Calculated properties

When ZrPd2Ag (I4/mmm) is calculated with DFT (PBEsol), the conventional cell volume (8 atoms) is 130.2 Å³. When NiZrSe5 (Pmn2_1) is calculated with r2SCAN+rVV10, the cell volume (Z = 2) is 301.3 Å³. When Al6C3N2 (R-3m) is calculated with hybrid DFT (HSE06), the unit cell volume (hexagonal axes) is 368.6 Å³, the number of atoms in the cell is 33 and the volume per atom is 11.17 Å³. When Co3Mn2Ru2Ni (P-4m2) is calculated with PET-OMat-S (machine-learned potential), the cell volume V is 93.34 Å³, the number of formula units Z is 1 and the volume per atom is 11.67 Å³.